DFT results

r2SCAN predicts that RbScO2 (I-42d) (with the lattice vectors of RbAlO2) has a calculated direct band gap of 5.054 eV.
PET-OMat-S (machine-learned potential) predicts that Ga replacing Sn in Pb8Sn2S5Se5 (P-1) (sublattice concentration 1/4) has a substitutional energy of 0.42 eV.
r²SCAN+rVV10 with HSE06 band edges predicts that orthorhombic Gd3GaO6(110) on top of rhombohedral NaHoS2(0001) (remark: 4f levels left out) has a barrier height for holes going from Gd3GaO6 to NaHoS2 of -1.51 eV and a barrier height for electrons going from NaHoS2 to Gd3GaO6 of 0.70 eV.
r²SCAN+U gives BaLa2CoO5 (Immm) (remark: has imaginary modes) a most negative vibrational frequency of the lattice of -60 cm^-1, a maximum phonon frequency of 696 cm^-1 and a frequency of the uppermost LO branch as q → 0 of 696 cm^-1.
r2SCAN predicts that Zr replacing U in beta-U2N3 (sublattice concentration 1/12) has a D(E) averaged from about 0.4 eV below to about 0.4 eV above EF of 0.576 states/eV per atom, a spin polarisation near the Fermi level of 89.39 %, a net magnetic moment of the simulation cell (spin only) of 16 μ_B and a largest atomic spin magnetic moment of 1.586 μ_B.
r²SCAN with HSE06 band edges gives F replacing O in ordered Ge0.25Si0.75O2 (P3_221) (6c (0.06, 0.85, 0.56)) (remark: further charges may be stable) a ZPL (h⁺ capture at q = -1) of 4.21 eV, a structural relaxation energy after a defect of charge -1 captures a hole of 2.36 eV, a mean phonon energy of the q → q + 1 hole-capture transition with q = -1 of 50 meV, a Huang–Rhys factor (lower bound) for hole capture in the -1 charge state of 47.3, a classical activation barrier to radiationless hole capture at a centre of charge -1 of 0.37 eV and a peak emission energy Eem for hole capture at charge -1 (if radiative) of 1.86 eV.
r²SCAN+U predicts that Ca3CuOsO6 (R-3c) has a magnetization M of 0.00 μB/atom.
r2SCAN predicts that La3Au2Zn (P4/mmm) (remark: metallic, and in good metals electrons carry most of the heat) has a Pugh's ratio B/G of 2.75, a longitudinal acoustic velocity of 3.19 km/s, a shear wave velocity of 1.58 km/s, an average elastic wave velocity vm of 1.77 km/s, a Debye characteristic temperature of 176 K and a minimum lattice thermal conductivity of 0.40 W m⁻¹ K⁻¹.